Calculated properties

spinel CdFe2O4 (space group Fd-3m), start: r²SCAN by DFT (r2SCAN) -> band gap of the r2SCAN starting point for G0W0 1.48 eV